DFT results

Compound, Symmetry, Functional, Result
monoclinic Ti-Ta-W compound Ti2Ta5W, C2, DFT-PBEsol, volume of the conventional unit cell 272.7 Å³; number of formula units Z 2; volume per atom 17.04 Å³
monoclinic aluminum niobate, -, PET-OMat-S (machine-learned potential), volume of the conventional unit cell 293.3 Å³; number of formula units Z 4
cubic CeRu4P12 (cerium ruthenium phosphide), Im-3, DFT (r2SCAN), volume of the conventional unit cell 524.6 Å³; number of formula units Z 2
cubic Pt3ZrO (platinum zirconium oxide), Pm-3m, vdW-DF2, volume of the conventional unit cell 88.67 Å³; number of atoms in the cell 5; volume per atom 17.73 Å³
trigonal Mo-Rh-Ir compound MoRhIr2, P3m1, SevenNet-0 (machine-learned potential), volume of the conventional unit cell (Z = 1) 59.15 Å³
monoclinic InCu7O4 (indium copper oxide), C2/m, vdW-DF2, volume of the conventional unit cell (24 atoms) 386.3 Å³; volume per atom 16.10 Å³
ZnInGeAs3, I-42d, r²SCAN+rVV10, volume of the conventional unit cell 1159 Å³; number of atoms in the cell 48
monoclinic Al3As8B5, Pm, PET-MAD-S 1.6 (machine-learned potential), volume of the conventional unit cell 281.1 Å³; number of formula units Z 1
monoclinic Cs3PmEr2S6 (cesium promethium erbium sulfide), C2/m, r²SCAN+rVV10, volume of the conventional unit cell (24 atoms) 690.0 Å³; volume per atom 28.75 Å³
orthorhombic Gd3LuS6 (gadolinium lutetium sulfide), Pmma, r²SCAN+rVV10, volume of the conventional unit cell 452.6 Å³; number of formula units Z 2; volume per atom 22.63 Å³
monoclinic ordered Hf0.5Ti0.5O2, P2/c, hybrid DFT (HSE06), volume of the conventional unit cell 132.4 Å³; number of atoms in the cell 12
Pd4AgSn, C2/m, PET-OMAD-S (machine-learned potential), volume of the conventional unit cell 187.5 Å³; number of formula units Z 2